When Ni2Cu8Zn in C2/m is calculated with DFT (r2SCAN), the imaginary part of the interband dielectric function at 0.5 eV is 29, the imaginary part of the interband dielectric function at 0.75 eV is 13, the imaginary part of the interband dielectric function at 1 eV is 16, the imaginary part of the interband dielectric function at 1.25 eV is 18, the imaginary part of the interband dielectric function at 1.5 eV is 19 and the imaginary part of the interband dielectric function at 2 eV is 15.
When SrAg₂GaGe in No. 107 is calculated with DFT (r2SCAN), the imaginary part of the interband dielectric function at 0.5 eV is 16, the imaginary part of the interband dielectric function at 0.75 eV is 23, the imaginary part of the interband dielectric function at 1 eV is 17, the imaginary part of the interband dielectric function at 1.25 eV is 14, the imaginary part of the interband dielectric function at 1.5 eV is 15 and the imaginary part of the interband dielectric function at 2 eV is 10.
When CuAl in No. 59 is calculated with DFT (r2SCAN), the imaginary part of the interband dielectric function at 0.5 eV is 32, the imaginary part of the interband dielectric function at 0.75 eV is 33, the imaginary part of the interband dielectric function at 1 eV is 51, the imaginary part of the interband dielectric function at 1.25 eV is 55, the imaginary part of the interband dielectric function at 1.5 eV is 53 and the imaginary part of the interband dielectric function at 2 eV is 33.
We ran DFT (r2SCAN) on PdAu2 in R-3m and found that its imaginary part of the interband dielectric function at 0.5 eV is 28, its imaginary part of the interband dielectric function at 0.75 eV is 31, its imaginary part of the interband dielectric function at 1 eV is 37, its imaginary part of the interband dielectric function at 1.25 eV is 29, its imaginary part of the interband dielectric function at 1.5 eV is 21 and its imaginary part of the interband dielectric function at 2 eV is 14.
When Ni₂Cu₃Zn₃ in No. 189 is calculated with DFT (r2SCAN), the imaginary part of the interband dielectric function at 3 eV is 11 and the imaginary part of the interband dielectric function at 5 eV is 6.6.
We ran DFT (r2SCAN) on SrPt₃As in No. 107 and found that its imaginary part of the interband dielectric function at 0.5 eV is 65, its imaginary part of the interband dielectric function at 0.75 eV is 31, its imaginary part of the interband dielectric function at 1 eV is 28, its imaginary part of the interband dielectric function at 1.25 eV is 30, its imaginary part of the interband dielectric function at 1.5 eV is 27 and its imaginary part of the interband dielectric function at 2 eV is 17.
We ran r2SCAN+rVV10 on La3Sb2Te in P-3m1 and found that its imaginary part of the interband dielectric function at 3 eV is 9.5 and its imaginary part of the interband dielectric function at 5 eV is 9.4.
We ran DFT (r2SCAN) on Pd₄Cu₃Sb₂ in No. 12 and found that its imaginary part of the interband dielectric function at 3 eV is 9.5 and its imaginary part of the interband dielectric function at 5 eV is 6.8.
When Mg₇IrPt₂ in No. 156 is calculated with DFT (r2SCAN), the imaginary part of the interband dielectric function at 0.5 eV is 68, the imaginary part of the interband dielectric function at 0.75 eV is 28, the imaginary part of the interband dielectric function at 1 eV is 28, the imaginary part of the interband dielectric function at 1.25 eV is 34, the imaginary part of the interband dielectric function at 1.5 eV is 28 and the imaginary part of the interband dielectric function at 2 eV is 17.
When Sr3Ag3Zn8 in Immm is calculated with DFT (r2SCAN), the imaginary part of the interband dielectric function at 3 eV is 6.4 and the imaginary part of the interband dielectric function at 5 eV is 3.6.
We ran DFT (r2SCAN) on BaRh2B2 in Fddd and found that its imaginary part of the interband dielectric function at 0.5 eV is 29, its imaginary part of the interband dielectric function at 0.75 eV is 31, its imaginary part of the interband dielectric function at 1 eV is 22, its imaginary part of the interband dielectric function at 1.25 eV is 14, its imaginary part of the interband dielectric function at 1.5 eV is 12 and its imaginary part of the interband dielectric function at 2 eV is 18.
We ran DFT (r2SCAN) on La₄N₃S in No. 166 and found that its imaginary part of the interband dielectric function at 0.5 eV is 14, its imaginary part of the interband dielectric function at 0.75 eV is 21, its imaginary part of the interband dielectric function at 1 eV is 5.8, its imaginary part of the interband dielectric function at 1.25 eV is 1.8, its imaginary part of the interband dielectric function at 1.5 eV is 0.42 and its imaginary part of the interband dielectric function at 2 eV is 0.23.
We ran DFT (r2SCAN) on LaPdAu₂ in No. 63 and found that its imaginary part of the interband dielectric function at 3 eV is 12 and its imaginary part of the interband dielectric function at 5 eV is 7.9.
We ran DFT (r2SCAN) on Zr₄N₅ in No. 12 and found that its imaginary part of the interband dielectric function at 0.5 eV is 12, its imaginary part of the interband dielectric function at 0.75 eV is 16, its imaginary part of the interband dielectric function at 1 eV is 8.1, its imaginary part of the interband dielectric function at 1.25 eV is 7.0, its imaginary part of the interband dielectric function at 1.5 eV is 10 and its imaginary part of the interband dielectric function at 2 eV is 0.94.
We ran DFT (r2SCAN) on Mg2TiCo5B2 in P4/mbm and found that its imaginary part of the interband dielectric function at 0.5 eV is 50, its imaginary part of the interband dielectric function at 0.75 eV is 28, its imaginary part of the interband dielectric function at 1 eV is 26, its imaginary part of the interband dielectric function at 1.25 eV is 24, its imaginary part of the interband dielectric function at 1.5 eV is 23 and its imaginary part of the interband dielectric function at 2 eV is 23.
When Rh₆CuIn₅ in No. 65 is calculated with DFT (r2SCAN), the imaginary part of the interband dielectric function at 3 eV is 11 and the imaginary part of the interband dielectric function at 5 eV is 6.5.